First-principles data

With DFT-r2SCAN, we obtain for ScPdAg in Cmcm a nearest neighbours (Ag–Ag) of 2.79 Å and a nearest neighbours (Sc–Pd) of 2.79 Å.

With r²SCAN+rVV10, we obtain for monoclinic AuFrBr₄ in P2₁/c, #14 a nearest neighbours (Au–Br) of 2.44 Å and a nearest neighbours (Fr–Br) of 3.67 Å.

With r²SCAN+U, we obtain for orthorhombic Rh₂PdCoO₆ in Cmmm, #65 a nearest neighbours (Pd–O) of 1.94 Å, a nearest neighbours (Rh–O) of 1.97 Å and a nearest neighbours (Co–O) of 2.14 Å.

With DFT-r2SCAN, we obtain for orthorhombic FeMgSc₃ in Pmma, #51 a nearest neighbours (Sc–Fe) of 2.71 Å and a nearest neighbours (Mg–Mg) of 3.14 Å.

With r²SCAN+U+rVV10, we obtain for TlCuNpBr6 in P-31c a nearest neighbours (Cu–Br) of 2.68 Å, a nearest neighbours (Np–Br) of 2.77 Å and a nearest neighbours (Tl–Br) of 3.22 Å.

With r²SCAN+U+rVV10, we obtain for Cs3NaCr2Br9 in P-3m1 a nearest neighbours (Cr–Br) of 2.53 Å, a nearest neighbours (Na–Br) of 2.85 Å and a nearest neighbours (Cs–Br) of 3.74 Å.

Calculations on rock-salt ThN in Fm-3m with DFT-r2SCAN yield a nearest neighbours (Th–N) of 2.58 Å.

Calculations on NbS2 in P1 with r²SCAN+rVV10 yield a nearest neighbours (Nb–S) of 2.47 Å.

Calculations on monoclinic BaCaVO₉P₂ in P2₁/c, #14 with r²SCAN+U yield a nearest neighbours (P–O) of 1.51 Å, a nearest neighbours (V–O) of 1.61 Å, a nearest neighbours (Ca–O) of 2.31 Å and a nearest neighbours (Ba–O) of 2.65 Å.

With DFT-r2SCAN, we obtain for orthorhombic GaPd₆Mn₅ in Immm, #71 a nearest neighbours (Pd–Ga) of 2.65 Å and a nearest neighbours (Mn–Pd) of 2.67 Å.

Calculations on rhombohedral Ag₂Pd₃Mg₂ in R3̄m, #166 with DFT-r2SCAN yield a nearest neighbours (Mg–Pd) of 2.58 Å and a nearest neighbours (Pd–Ag) of 2.72 Å.

Calculations on rhombohedral Rb₂BaC₂O₆ in R3̄m, #166 with DFT-r2SCAN yield a nearest neighbours (C–O) of 1.29 Å, a nearest neighbours (Ba–O) of 2.65 Å and a nearest neighbours (Rb–O) of 3.00 Å.

Calculations on tetragonal AgPt₆V in P4/mmm, #123 with DFT-r2SCAN yield a nearest neighbours (Pt–Pt) of 2.71 Å, a nearest neighbours (V–Pt) of 2.71 Å and a nearest neighbours (Pt–Ag) of 2.78 Å.

With r²SCAN+U, we obtain for rhombohedral Ga₄NiCdO₈ in R3m, #160 a nearest neighbours (Ga–O) of 1.92 Å, a nearest neighbours (Ni–O) of 2.01 Å and a nearest neighbours (Cd–O) of 2.08 Å.

With DFT-r2SCAN, we obtain for tetragonal Pt₄Ca₂Si₃As in P4̄m2, #115 a nearest neighbours (Pt–Si) of 2.39 Å, a nearest neighbours (Pt–As) of 2.49 Å and a nearest neighbours (Ca–Si) of 3.22 Å.

With DFT-r2SCAN, we obtain for RbPtAtO6 in P312 a nearest neighbours (Pt–O) of 1.99 Å, a nearest neighbours (At–O) of 2.06 Å and a nearest neighbours (Rb–O) of 2.87 Å.

Calculations on tetragonal ordered Ba₀.₈Ca₀.₂F₂ in I4/m, #87 with DFT-r2SCAN yield a nearest neighbours (Ca–F) of 2.45 Å and a nearest neighbours (Ba–F) of 2.65 Å.

With r²SCAN+rVV10, we obtain for monoclinic InCu₂Br₈ in C2/m, #12 a nearest neighbours (Cu–Br) of 2.32 Å and a nearest neighbours (In–Br) of 2.65 Å.

With DFT-r2SCAN, we obtain for orthorhombic Ba₂In₂O₅ (barium indium oxide) in Pmm2, #25 a nearest neighbours (In–O) of 2.03 Å and a nearest neighbours (Ba–O) of 2.64 Å.

With DFT-r2SCAN, we obtain for orthorhombic YLa₅ in Cmmm, #65 a nearest neighbours (La–La) of 3.71 Å and a nearest neighbours (La–Y) of 3.73 Å.

With DFT-r2SCAN, we obtain for orthorhombic ZnCaGeO₄ in Cmcm, #63 a nearest neighbours (Ge–O) of 1.75 Å, a nearest neighbours (Zn–O) of 1.94 Å and a nearest neighbours (Ca–O) of 2.33 Å.

Calculations on monoclinic V₃Hf₂P₂ in C2/m, #12 with DFT-r2SCAN yield a nearest neighbours (V–P) of 2.40 Å and a nearest neighbours (Hf–P) of 2.66 Å.

Calculations on ScZr3Ir2 in Pmc21 with DFT-r2SCAN yield a nearest neighbours (Zr–Ir) of 2.64 Å and a nearest neighbours (Sc–Ir) of 2.65 Å.

With DFT-r2SCAN, we obtain for tetragonal ordered CaRh₂In₀.₅Ga₁.₅ in P4̄m2, #115 a nearest neighbours (Rh–Ga) of 2.45 Å, a nearest neighbours (Rh–In) of 2.58 Å and a nearest neighbours (Ca–Rh) of 3.17 Å.